Computed values

With HSE06 + spin-orbit coupling, we obtain for conduction-band electrons in SnZnSbAs in R3m, rhombohedral a peak thermoelectric power factor per relaxation time at room temperature of 7.3 ×10¹⁰ W/(m K² s), a peak thermoelectric power factor per relaxation time at 600 K of 21 ×10¹⁰ W/(m K² s) and a peak thermoelectric power factor per relaxation time at 900 K of 38 ×10¹⁰ W/(m K² s).

With r2SCAN + spin-orbit coupling, we obtain for conduction-band electrons in AlBa3Sb3 in Cmce, orthorhombic (remark: The undoped crystal's own electrons and holes change the coefficient by 10 μV/K or more up to 10¹⁸ per cm³ at 600 K and up to 10¹⁹ at 900 K, and the second set's often at heavier doping and lower temperature too. Those values hang on the gap, and on giving electrons and holes the same relaxation time. r2SCAN usually makes a gap too narrow. HSE06 gives these bands a gap of 0.80 eV) a maximum PF/τ at room temperature with a Seebeck coefficient of at least 100 μV/K in magnitude of 3.1 ×10¹⁰ W/(m K² s).

With HSE06 + spin-orbit coupling, we obtain for conduction-band electrons in SnAg2Te3 in Cmc21, orthorhombic a peak thermoelectric power factor per relaxation time at room temperature of 7.3 ×10¹⁰ W/(m K² s), a peak thermoelectric power factor per relaxation time at 600 K of 17 ×10¹⁰ W/(m K² s) and a peak thermoelectric power factor per relaxation time at 900 K of 23 ×10¹⁰ W/(m K² s).

Calculations on p-type carriers in In2BaO4 in P21/c, monoclinic with r2SCAN + spin-orbit coupling yield a peak thermoelectric power factor per relaxation time at room temperature of 11 ×10¹⁰ W/(m K² s), a peak thermoelectric power factor per relaxation time at 600 K of 12 ×10¹⁰ W/(m K² s) and a peak thermoelectric power factor per relaxation time at 900 K of 12 ×10¹⁰ W/(m K² s).

With HSE06 + spin-orbit coupling, we obtain for holes in Bi3InSn2Se8 in C2/m a peak thermoelectric power factor per relaxation time at 900 K of 23 ×10¹⁰ W/(m K² s).

Calculations on holes in RhGa3 in P42/mnm with HSE06 + spin-orbit coupling yield a peak thermoelectric power factor per relaxation time at room temperature of 1.9 ×10¹⁰ W/(m K² s), a peak thermoelectric power factor per relaxation time at 600 K of 2.4 ×10¹⁰ W/(m K² s) and a peak thermoelectric power factor per relaxation time at 900 K of 1.3 ×10¹⁰ W/(m K² s).

Calculations on conduction-band electrons in potassium cadmium trichloride (KCdCl3) in Pnma, orthorhombic with r2SCAN + spin-orbit coupling yield a peak thermoelectric power factor per relaxation time at room temperature of 2.7 ×10¹⁰ W/(m K² s), a peak thermoelectric power factor per relaxation time at 600 K of 7.4 ×10¹⁰ W/(m K² s) and a peak thermoelectric power factor per relaxation time at 900 K of 12 ×10¹⁰ W/(m K² s).

Calculations on p-type carriers in TlAs2O6 in P-31m, trigonal with r2SCAN + spin-orbit coupling yield a peak thermoelectric power factor per relaxation time at room temperature of 23 ×10¹⁰ W/(m K² s), a peak thermoelectric power factor per relaxation time at 600 K of 34 ×10¹⁰ W/(m K² s) and a peak thermoelectric power factor per relaxation time at 900 K of 35 ×10¹⁰ W/(m K² s).

Calculations on p-type carriers in CuPt-ordered AlGaAs2 in R3m, rhombohedral with HSE06 + spin-orbit coupling yield a maximum PF/τ at room temperature with a Seebeck coefficient of at least 100 μV/K in magnitude of 6.8 ×10¹⁰ W/(m K² s) and a maximum PF/τ at 600 K with a Seebeck coefficient of at least 100 μV/K in magnitude of 29 ×10¹⁰ W/(m K² s).

Calculations on electrons in NaCdSb in Pnma with HSE06 + spin-orbit coupling yield a peak thermoelectric power factor per relaxation time at room temperature of 7.3 ×10¹⁰ W/(m K² s), a peak thermoelectric power factor per relaxation time at 600 K of 29 ×10¹⁰ W/(m K² s) and a peak thermoelectric power factor per relaxation time at 900 K of 62 ×10¹⁰ W/(m K² s).

Calculations on p-type carriers in strontium metavanadate (SrV2O6) in P-31m, trigonal with HSE06 + spin-orbit coupling yield a peak thermoelectric power factor per relaxation time at room temperature of 30 ×10¹⁰ W/(m K² s), a peak thermoelectric power factor per relaxation time at 600 K of 52 ×10¹⁰ W/(m K² s) and a peak thermoelectric power factor per relaxation time at 900 K of 59 ×10¹⁰ W/(m K² s).

With HSE06 + spin-orbit coupling, we obtain for conduction-band electrons in gallium(III) arsenide (GaAs) in P42/mnm, tetragonal a maximum PF/τ at room temperature with a Seebeck coefficient of at least 100 μV/K in magnitude of 4.2 ×10¹⁰ W/(m K² s), a maximum PF/τ at 600 K with a Seebeck coefficient of at least 100 μV/K in magnitude of 15 ×10¹⁰ W/(m K² s) and a maximum PF/τ at 900 K with a Seebeck coefficient of at least 100 μV/K in magnitude of 70 ×10¹⁰ W/(m K² s).

Calculations on electrons in Ga4Sb3As in P-43m with HSE06 + spin-orbit coupling yield a peak thermoelectric power factor per relaxation time at room temperature of 1.5 ×10¹⁰ W/(m K² s), a peak thermoelectric power factor per relaxation time at 600 K of 5.3 ×10¹⁰ W/(m K² s) and a peak thermoelectric power factor per relaxation time at 900 K of 13 ×10¹⁰ W/(m K² s).

Calculations on p-type carriers in VZnO3F in P21/m, monoclinic with r2SCAN + spin-orbit coupling yield a peak thermoelectric power factor per relaxation time at room temperature of 33 ×10¹⁰ W/(m K² s), a peak thermoelectric power factor per relaxation time at 600 K of 44 ×10¹⁰ W/(m K² s) and a peak thermoelectric power factor per relaxation time at 900 K of 45 ×10¹⁰ W/(m K² s).

Calculations on p-type carriers in InCd2AgS4 in I-42m, tetragonal with HSE06 + spin-orbit coupling yield a peak thermoelectric power factor per relaxation time at room temperature of 14 ×10¹⁰ W/(m K² s), a peak thermoelectric power factor per relaxation time at 600 K of 40 ×10¹⁰ W/(m K² s) and a peak thermoelectric power factor per relaxation time at 900 K of 61 ×10¹⁰ W/(m K² s).

With HSE06 + spin-orbit coupling, we obtain for conduction-band electrons in cubic perovskite cesium tin trichloride a maximum PF/τ at room temperature with a Seebeck coefficient of at least 100 μV/K in magnitude of 1.5 ×10¹⁰ W/(m K² s) and a maximum PF/τ at 600 K with a Seebeck coefficient of at least 100 μV/K in magnitude of 7.3 ×10¹⁰ W/(m K² s).

Calculations on p-type carriers in HgCu2SiTe2S2 in C2, monoclinic with HSE06 + spin-orbit coupling yield a peak thermoelectric power factor per relaxation time at room temperature of 17 ×10¹⁰ W/(m K² s), a peak thermoelectric power factor per relaxation time at 600 K of 39 ×10¹⁰ W/(m K² s) and a peak thermoelectric power factor per relaxation time at 900 K of 58 ×10¹⁰ W/(m K² s).

With HSE06 + spin-orbit coupling, we obtain for conduction-band electrons in bismuth orthoborate (BiBO3) in P21/c, monoclinic a peak thermoelectric power factor per relaxation time at room temperature of 16 ×10¹⁰ W/(m K² s), a peak thermoelectric power factor per relaxation time at 600 K of 26 ×10¹⁰ W/(m K² s) and a peak thermoelectric power factor per relaxation time at 900 K of 29 ×10¹⁰ W/(m K² s).

Calculations on conduction-band electrons in MgCaSrP2 in Cmc21, orthorhombic with r2SCAN + spin-orbit coupling yield a peak thermoelectric power factor per relaxation time at room temperature of 4.0 ×10¹⁰ W/(m K² s), a peak thermoelectric power factor per relaxation time at 600 K of 12 ×10¹⁰ W/(m K² s) and a peak thermoelectric power factor per relaxation time at 900 K of 24 ×10¹⁰ W/(m K² s).

Calculations on p-type carriers in Ta2La2CaN6 in I4/mmm, tetragonal with r2SCAN + spin-orbit coupling (remark: The undoped crystal's own electrons and holes change the coefficient by 10 μV/K or more up to 10¹⁸ per cm³ at 300 K, up to 10¹⁹ at 600 K and up to 10²⁰ at 900 K, and the second set's often at heavier doping and lower temperature too. Those values, of which some even have their sign reversed, hang on the gap, and on giving electrons and holes the same relaxation time. r2SCAN usually makes a gap too narrow. HSE06 gives these bands a gap of 0.78 eV) yield a peak thermoelectric power factor per relaxation time at room temperature of 6.0 ×10¹⁰ W/(m K² s), a peak thermoelectric power factor per relaxation time at 600 K of 13 ×10¹⁰ W/(m K² s) and a peak thermoelectric power factor per relaxation time at 900 K of 24 ×10¹⁰ W/(m K² s).

With r2SCAN + spin-orbit coupling, we obtain for p-type carriers in PdCa2F6 in Cmce, orthorhombic (remark: The undoped crystal's own electrons and holes change the coefficient by 10 μV/K or more up to 10¹⁸ per cm³ at 900 K, and the second set's often at heavier doping and lower temperature too. Those values hang on the gap, and on giving electrons and holes the same relaxation time. r2SCAN usually makes a gap too narrow. HSE06 gives these bands a gap of 3.76 eV; The holes are so heavy that they may hop rather than move in bands, which the calculation assumes) a peak thermoelectric power factor per relaxation time at room temperature of 0.48 ×10¹⁰ W/(m K² s), a peak thermoelectric power factor per relaxation time at 600 K of 0.25 ×10¹⁰ W/(m K² s) and a peak thermoelectric power factor per relaxation time at 900 K of 0.17 ×10¹⁰ W/(m K² s).

Calculations on conduction-band electrons in PbAuDy in F-43m, cubic with HSE06 yield a peak thermoelectric power factor per relaxation time at room temperature of 16 ×10¹⁰ W/(m K² s), a peak thermoelectric power factor per relaxation time at 600 K of 38 ×10¹⁰ W/(m K² s) and a peak thermoelectric power factor per relaxation time at 900 K of 64 ×10¹⁰ W/(m K² s).

Calculations on conduction-band electrons in Cu2Ba2TeSF2 in P4mm, tetragonal with r2SCAN + spin-orbit coupling yield a maximum PF/τ at room temperature with a Seebeck coefficient of at least 100 μV/K in magnitude of 3.6 ×10¹⁰ W/(m K² s) and a maximum PF/τ at 600 K with a Seebeck coefficient of at least 100 μV/K in magnitude of 9.4 ×10¹⁰ W/(m K² s).

Calculations on conduction-band electrons in TiKPSe5 in C2/m, monoclinic with HSE06 + spin-orbit coupling yield a peak thermoelectric power factor per relaxation time at room temperature of 9.9 ×10¹⁰ W/(m K² s), a peak thermoelectric power factor per relaxation time at 600 K of 13 ×10¹⁰ W/(m K² s) and a peak thermoelectric power factor per relaxation time at 900 K of 13 ×10¹⁰ W/(m K² s).